Within optB88-vdW, Pt2NiCuAl6 in P3m1 (on the lattice of Pt2NiAgAl6) is found to have a density of states within about 0.2 eV of the Fermi energy of 0.203 states/eV per atom.

monoclinic Cs₂WBr₄F₂ in C2/m was studied in hybrid DFT (HSE06), where its computed E<sub>g</sub> (direct) equals 1.82 eV.